DFT results

Crystal & Space group & Method & E(VB) − E(VB−1) [eV] \\
\hline
Se2F & No. 1 & r2SCAN+rVV10 & 1.74 \\
NaTlCdCl6 & No. 163 & r2SCAN+rVV10 & 0.00 \\
BaTeO3 & P21/m & r2SCAN & 0.00 \\
C2F4 (tetrafluoroethene) & No. 14 & r2SCAN+rVV10 & 0.29 \\
Ag3Hg2In3Te8 & P-4 & r2SCAN+rVV10 & 0.00 \\
Rb2(C6HO4Cl2)2(C6H2O4Cl2)·6H2O & No. 2 & r2SCAN+rVV10 & 0.04 \\
C15H20N2O2 & C2 & r2SCAN+rVV10 & 0.00 \\
AcHBrCl & No. 160 & r2SCAN+rVV10 & 0.53 \\
C15H15N3O2S & P-1 & r2SCAN+rVV10 & 0.06 \\
RbKCa2As2 & P4mm & r2SCAN+rVV10 & 0.08 \\
C10H22N4O10 & C2 & r2SCAN+rVV10 & 0.13 \\
Mg3MoH6 & R-3 & r2SCAN & 0.34 \\
InF2 & No. 15 & r2SCAN & 1.74 \\
BiMgAtO6 & No. 149 & r2SCAN & 1.08 \\
C14H10N2O4PtS4 & No. 2 & r2SCAN+rVV10 & 0.12 \\
Ba2SiSe3S & No. 11 & r2SCAN+rVV10 & 0.03 \\
Mg3VN3 & No. 63 & r2SCAN & 0.00 \\
S (sulphur) & No. 70 & r2SCAN+rVV10 & 0.44 \\
Sr3Ga2N4 & No. 52 & r2SCAN & 0.00 \\
C22H24N2O6S & No. 1 & r2SCAN+rVV10 & 0.11 \\
Na5InO4 & No. 61 & r2SCAN & 0.00 \\
C6H12N2O8 & No. 14 & r2SCAN+rVV10 & 0.00 \\
CsAgP2O6 & No. 14 & r2SCAN & 0.00 \\
ordered CuAlSe1.5S0.5 & No. 5 & r2SCAN & 0.10 \\